crystal; space group; method; result
Ta₆CN₅; P2/m; PET-OMAD-S (machine-learned potential); "cell volume V (12 atoms) 126.7 Å³; volume per atom 10.56 Å³"
scheelite-type CsTcO₄; I4₁/a; SevenNet-l3i5 (machine-learned potential); "conventional cell volume 545.7 Å³; number of atoms in the cell 24"
Co₃Ni₄Pt; P2/m; EAM (force field); unit-cell volume (Z = 1) 90.05 Å³
BaPt2In3; C2/m; r²SCAN; "volume of the conventional unit cell 865.4 Å³; number of formula units Z 6"
cubic GeTe; Fm-3m; MS2; volume of the conventional unit cell (8 atoms) 202.9 Å³
Al₆SbAs₅; P31m; PBEsol; "unit cell volume (Z = 1) 286.5 Å³; volume per atom 23.88 Å³"
MgSe; P4/nmm; r2SCAN+D3(BJ); "unit cell volume 93.46 Å³; number of atoms in the cell 4; volume per atom 23.37 Å³"
chalcopyrite MgSiN₂; -; r²SCAN; unit cell volume (16 atoms) 169.0 Å³
GeSi9; I-4; GFN1-xTB (tight binding); "unit cell volume 444.5 Å³; number of formula units Z 2"
Y2Ni4InGa3; P-4m2; r²SCAN; "cell volume 167.6 Å³; number of formula units Z 1"
C₇H₅FO₂; P2₁; PET-MAD-S 1.6+D3(BJ) (machine-learned potential); unit cell volume (30 atoms) 289.1 Å³
Ba₂ReO₄; I4/mmm; r²SCAN; "cell volume V 218.1 Å³; number of formula units Z 2; volume per atom 15.58 Å³"
In₂Ga₃As₅; Imm2; GFN1-xTB (tight binding); unit cell volume (20 atoms) 491.9 Å³
HfSnSSe3; P3m1; PBE+D3(BJ); "unit cell volume 146.3 Å³; number of formula units Z 1"
SiGe; Imm2; PBEsol; "volume of the conventional unit cell 255.1 Å³; number of atoms in the cell 12"
Ti₆Si₂C; P4/mmm; optPBE-vdW; "unit cell volume 133.8 Å³; number of formula units Z 1"
MnCoNi₄; Pmmm; r²SCAN; "unit-cell volume 66.30 Å³; number of formula units Z 1"
Sc₄SbS₄; I4/m; TM; "unit cell volume (18 atoms) 376.5 Å³; volume per atom 20.92 Å³"
L12 AgCu₃; -; rev-vdW-DF2; "unit cell volume (4 atoms) 52.61 Å³; volume per atom 13.15 Å³"
MoRh₇; P6̄m2; r²SCAN; "volume of the conventional unit cell 111.1 Å³; number of atoms in the cell 8"
HfCo₂In; Fm3̄m; r²SCAN; "volume of the unit cell 239.7 Å³; number of formula units Z 4"
La₄RuSi₅O₁₈; Pm; r²SCAN; "volume of the conventional unit cell 402.6 Å³; number of formula units Z 1; volume per atom 14.38 Å³"
YOsIrSi; F-43m; r2SCAN+rVV10; "unit cell volume (Z = 4) 253.1 Å³; volume per atom 15.82 Å³"
CsKMnCl₄Br₂; I4̄m2; PET-OMat-S (machine-learned potential); conventional cell volume (18 atoms) 566.0 Å³
In₈P₃As₂Sb₃; Pm; SevenNet-0 (machine-learned potential); "unit cell volume 493.5 Å³; number of formula units Z 1"
Ta₃WRu₂; P4/mmm; PBEsol; volume of the unit cell (6 atoms) 95.06 Å³
CaF₂; Fm3̄m; PBE; "unit-cell volume 167.8 Å³; number of atoms in the cell 12"
RbNaCdSe₂; Pnma; r2SCAN+rVV10; unit-cell volume (20 atoms) 582.0 Å³
GaAl₄PSb₄; Imm2; HSE06; "unit cell volume 546.4 Å³; number of formula units Z 2"
Nd₂CoO₄; I4/mmm; PBE; "conventional cell volume 178.1 Å³; number of formula units Z 2"
GeSb₂S₂Te₂; R3m; LDA; conventional cell volume (hexagonal axes, Z = 3) 519.5 Å³
hexagonal WO₃; P6/mmm; MACE-MPA-0 (machine-learned potential); "volume of the unit cell (Z = 3) 188.4 Å³; volume per atom 15.70 Å³"